With r2SCAN, we obtain for Sr in contact with ZnO(0001) an interfacial energy of -3.68 J/m2. Calculations on Nb$_3$Ga in contact with diamond(111) with r2SCAN yield an interfacial energy of 3.19 J/m2. With r2SCAN, we obtain for LaRh$_2$ in contact with CdTe(110) an interfacial energy of -0.32 J/m2. Calculations on Rh$_2$Ge in contact with ZnO(000$\bar{1}$) with r2SCAN yield an interfacial energy of 1.42 J/m2. Calculations on ScIn3 on Ga2AsSb(001) with r2SCAN yield an interfacial energy of 0.30 J/m2. With r2SCAN, we obtain for Be$_5$Au in contact with 4H-SiC(000$\bar{1}$) an interfacial energy of 1.39 J/m2. With r2SCAN, we obtain for AuAl$_2$ in contact with Ga$_2$AsSb(110) an interfacial energy of 0.76 J/m2. With r2SCAN, we obtain for Rh3Te2 on Si(111) an interfacial energy of -1.13 J/m2. Calculations on Ir in contact with GaN(10$\bar{1}$0) with r2SCAN yield an interfacial energy of 2.50 J/m2. With r2SCAN, we obtain for K in contact with SiGe(110) an interfacial energy of 0.31 J/m2. With r2SCAN, we obtain for Pd$_3$P in contact with Si(110) an interfacial energy of -0.20 J/m2. With r2SCAN, we obtain for Pt3Pb on Ge(110) an interfacial energy of -1.04 J/m2. With r2SCAN, we obtain for ZrIr$_2$ in contact with CdTe(001) an interfacial energy of 1.07 J/m2. With r2SCAN, we obtain for NbPt$_2$ in contact with GaP(001) an interfacial energy of 1.12 J/m2. Calculations on AuPb$_2$ in contact with 3C-SiC(001) with r2SCAN yield an interfacial energy of 1.39 J/m2. Calculations on AuCu3 on O-terminated diamond(001) with r2SCAN yield an interfacial energy of -0.79 J/m2. Calculations on RhSn$_2$ in contact with ZnO(0001) with r2SCAN yield an interfacial energy of 1.06 J/m2. Calculations on Ta$_2$Si in contact with AlN(0001) with r2SCAN yield an interfacial energy of 2.43 J/m2. Calculations on Ru in contact with InP(001) with r2SCAN yield an interfacial energy of 0.393 J/m2. Calculations on ScSi in contact with Si(110), with Se segregated at the interface with r2SCAN yield an interfacial energy of 0.63 J/m2. Calculations on ScNiGa$_2$ in contact with AlP(001) with r2SCAN yield an interfacial energy of 0.71 J/m2. With r2SCAN, we obtain for Hf$_3$Si$_2$ in contact with Si(111), with Ge segregated at the interface an interfacial energy of 1.02 J/m2. With r2SCAN, we obtain for BaSi in contact with Si(111), with Zr segregated at the interface an interfacial energy of 0.27 J/m2. Calculations on Nb$_5$Te$_4$ in contact with 3C-SiC(110) with r2SCAN yield an interfacial energy of 1.97 J/m2. Calculations on Sn in contact with 6H-SiC(0001) with r2SCAN yield an interfacial energy of 1.61 J/m2. Calculations on YZn$_{12}$ in contact with 6H-SiC(0001) with r2SCAN yield an interfacial energy of 1.96 J/m2. Calculations on Mg on AlP(110) with r2SCAN yield an interfacial energy of 0.173 J/m2. With r2SCAN, we obtain for Ta$_5$Si$_3$ in contact with CdZnTe$_2$(001) an interfacial energy of 1.41 J/m2. With r2SCAN, we obtain for Ta in contact with GaN(000$\bar{1}$) an interfacial energy of -0.01 J/m2. With r2SCAN, we obtain for NbB in contact with Si(110) an interfacial energy of 1.32 J/m2. With r2SCAN, we obtain for Bi in contact with diamond(001) an interfacial energy of 4.64 J/m2. With r2SCAN, we obtain for PtGe in contact with CdTe(110) an interfacial energy of 0.77 J/m2.